Computed values

Compound	Symmetry	Theory	Remark	Result
HgBeTe2	Pmc2_1	r2SCAN+rVV10 and r2SCAN	signs depend on the cell's orientation	piezoelectric stress coefficient (e15) -0.06 C/m²; piezoelectric stress coefficient (e24) -0.09 C/m²; piezoelectric stress coefficient (e31) -0.07 C/m²; piezoelectric stress coefficient (e32) -0.08 C/m²; piezoelectric stress coefficient (e33) -0.01 C/m²
tetragonal Ho2Ge2O7	-	r2SCAN	signs depend on the cell's orientation	piezoelectric stress coefficient (e14) -0.09 C/m²
Mn2VO9	P2_1	r2SCAN+U+rVV10 and HSE06	signs depend on the cell's orientation	piezoelectric stress coefficient (e14) -0.07 C/m²; piezoelectric stress coefficient (e16) 0.35 C/m²; piezoelectric stress coefficient (e21) 0.11 C/m²; piezoelectric stress coefficient (e22) 0.29 C/m²; piezoelectric stress coefficient (e23) 0.16 C/m²; piezoelectric stress coefficient (e25) -0.02 C/m²
SbPS	P1	r2SCAN+rVV10 and r2SCAN	signs depend on the cell's orientation	piezoelectric stress coefficient (e11) -0.47 C/m²; piezoelectric stress coefficient (e12) 0.06 C/m²; piezoelectric stress coefficient (e13) -0.03 C/m²; piezoelectric stress coefficient (e14) 0.01 C/m²; piezoelectric stress coefficient (e15) 0.08 C/m²; piezoelectric stress coefficient (e16) -0.09 C/m²
NiAlW2O8	P1	r2SCAN+U and HSE06	signs depend on the cell's orientation	piezoelectric stress coefficient (e31) 0.21 C/m²; piezoelectric stress coefficient (e32) 0.32 C/m²; piezoelectric stress coefficient (e33) 0.17 C/m²; piezoelectric stress coefficient (e34) -0.74 C/m²; piezoelectric stress coefficient (e35) 0.07 C/m²; piezoelectric stress coefficient (e36) -0.05 C/m²
CuAuAl2Te4	I-4	r2SCAN+rVV10 and r2SCAN	signs depend on the cell's orientation	piezoelectric stress coefficient (e14) -0.07 C/m²; piezoelectric stress coefficient (e15) 0.04 C/m²; piezoelectric stress coefficient (e31) 0.02 C/m²; piezoelectric stress coefficient (e36) 0.03 C/m²
In4Sn3O12	P1	r2SCAN	signs depend on the cell's orientation	piezoelectric stress coefficient (e21) 0.18 C/m²; piezoelectric stress coefficient (e22) -0.45 C/m²; piezoelectric stress coefficient (e23) 0.35 C/m²; piezoelectric stress coefficient (e24) -0.10 C/m²; piezoelectric stress coefficient (e25) -0.18 C/m²; piezoelectric stress coefficient (e26) 0.26 C/m²